{"formula": "OsRuEuP2", "sg": "I-4m2, no. 119", "xc": "r²SCAN", "optical reflectivity R at 450 nm [%]": 40, "optical reflectivity R at 550 nm [%]": 41, "optical reflectivity R at 633 nm [%]": 42, "optical reflectivity R at 650 nm [%]": 43}